Calculated properties

crystal & symmetry & method & largest unsigned sphere-projected magnetic moment among tantalum sites [Bohr magnetons] & largest unsigned sphere-projected magnetic moment among molybdenum sites [Bohr magnetons] & largest unsigned sphere-projected magnetic moment among niobium sites [Bohr magnetons] \\
\hline
orthorhombic Ta2NbMoTe8 (tantalum niobium molybdenum telluride) & Imm2 & HSE06 & 0.51 & 0.51 & 0.36 \\